Simulation summary

GGA-PBEsol gives orthorhombic Mo₃Ti (No. 71) a DOS within ~0.2 eV of E_F of 0.648 states/eV per atom, a Fermi velocity averaged over the Fermi surface of 5.190 10⁵ m/s, a directionally averaged bare plasma frequency of 6.436 eV and a directionally averaged resistivity–mean free path product of 7.925 10⁻¹⁶ Ω m².
r²SCAN predicts that tetragonal Al₂ZnMn (No. 139) has a Fermi-level density of states of 0.24 per eV per atom.
r²SCAN gives ReO3-type AlF₃ a theoretical bandgap of 8.66 eV. In experiments on AlF3 (R-3c), the band gap is 11.0 eV (approximate value).
r2SCAN with spin–orbit coupling predicts that MgCo4In (F-43m) has a magnetic polarization J (spin only) of 1.01 T.